Calculated properties

- Sm2TiO5 (space group Pnma, #62): DFT-r2SCAN dNN(Ti–O) 1.77 angstrom, dNN(Sm–O) 2.33 angstrom
- AlInP2 (112) [zincblende (110)] covered by GaP (110), fit 2: r2SCAN+rVV10 reversible work per unit area to separate the interface into two free surfaces 1.99 J m-2, minimum distance across the interface 2.37 angstrom, interfacial dipole 0.18 eV
- Ba4CaCu2Cr4F28 (space group C2, #5): r2SCAN+U bulk elastic modulus 49 GPa
- Ga3AlN2P2 (space group Cmm2): r2SCAN-L mean atomic volume 15 Å³/atom
- K2TlCu2Cl6 (space group C2/m): r2SCAN+U+rVV10 magnetization M 0.1 μB per atom
- CsTl2CeBr6 (space group P21/c): r2SCAN+U size of the spin moment per cerium atom with spin-orbit interaction included 1.00 μB, total spin magnetic moment with spin-orbit coupling 0.99 μB per formula unit
- AuIrS2 (space group P2/c, #13): DFT-r2SCAN distance to the convex hull 73 meV atom⁻¹, cohesive energy (E_coh) 4.48 eV/atom, density 10.08 g/cm3, formation energy E_f calculated with spin–orbit coupling (SOC) -0.358 eV/atom
- Ca2SnTe3 (space group Immm, #71): DFT (LDA) frequency of the lowest Γ-point optical mode (negative values denote imaginary frequencies) 52.81 1/cm
- InGeTe3 (space group P-31m, #162): HSE06+D3 formation energy -0.2 eV/atom
- Fr2CaBr4 (space group I4/mmm, #139): r2SCAN+rVV10 electron effective mass in the ab plane 0.35 m_e, conduction-band effective mass along c 0.37 m_e
- beta-Mg2Si: DFT (LDA) formation energy -0.2 eV/atom; vs observed: formation enthalpy = -63.59 kJ/mol (cubic)
- monolayer PtSe2 on Mg(0001): r2SCAN+rVV10 (remark: the sheet didn't stay whole) unrelaxed work of separation W_sep 1.38 J m-2, out-of-plane spacing between the 2D layer and the electrode 2.23 angstrom, work function Φ of the contact 3.74 eV, vacuum level with the sheet relative to that without it 1.26 eV
- GdNbO4 (space group I41/a, #88): DFT-r2SCAN magnitude of the Nb quadrupole coupling constant 61.6 MHz, max. NQR freq. (Nb) 10.3 MHz, Vzz(O) 1.54 ×10²¹ V/m², EFG asymmetry parameter η at the O site 0.24, magnitude of the O quadrupole coupling constant 0.951 MHz, max. NQR freq. (O) 0.282 MHz
- BS (space group Fm-3m, #225): r2SCAN+rVV10 density 3.361 g/cm3, average nearest-neighbor distance ⟨dNN⟩ 2.196 angstrom, a 4.392 angstrom, closest interatomic contact involving boron 2.196 angstrom
- GaB3P2Sb2 (space group Amm2, #38): DFT (LDA) N(E) within ~0.2 eV of EF 0.136 states/eV per atom
- Nb10Si7 (space group P-31m, #162), (0001) facet, 3 Si termination above 3 Nb: DFT-r2SCAN vacuum work function 4.5 eV
- LaB12H12 (space group P31c, #159): DFT-r2SCAN dNN(B–H) 1.20 angstrom, dNN(La–H) 2.48 angstrom
- NiGeO3 (space group C2/c, #15): r2SCAN+U bulk elastic modulus 148 GPa
- Cu3TaTe4 (100) covered by PbSe (100): r2SCAN+rVV10 work per unit area to separate the interface into two free surfaces 0.692 J m-2, minimum interfacial distance 2.57 angstrom, interfacial dipole 0.186 eV
- Ba2MgPd (space group R3m, #160): r2SCAN+rVV10 layer strain upon isolation from the bulk 0.0 %, interlayer spacing in the crystal 8.54 angstrom, nearest atom-pair distance across the interlayer gap 4.85 angstrom
- CaVF6 (space group P-1, #2): r2SCAN+U elastic constant C44 27.4 GPa, elastic constant C55 28.3 GPa, elastic constant C66 19.2 GPa, elastic constant C14 -13.7 GPa, elastic constant C15 -5.9 GPa, elastic constant C16 -0.6 GPa
- GaVO3 (space group Cmcm, #63): r2SCAN+U mean vibrational wavenumber of the Ga sublattice 253 1/cm, mean vibrational wavenumber of the V sublattice 291 1/cm, mean vibrational wavenumber of the O sublattice 486 1/cm
- ZnS, La migration by the interstitial mechanism, zinc-blende, charge +3: DFT-HSE06 (remark: this method missed its lab check) migration barrier in all three dimensions 0.91 eV
- DyPtSb (space group I-4m2, #119), -1% strain applied along the [001] axis: DFT-PBEsol mean atomic volume 23 Å³/atom